orthorhombic NbB(010)/trigonal Mg₃Nb₆O₁₁(01-12) interface by r2SCAN+rVV10 (remark: this method failed a lab check: work of separation) -> ideal work of separation 3.32 J/m²
Fe(110) deposited on ZnF₂(110) by r2SCAN+rVV10 (remark: this method failed a lab check: a work of adhesion's change between two substrates) -> ideal work of separation 1.09 J/m², W_adh (upper limit 2 × metal surface energy) 1.09 J/m², contact angle 128 °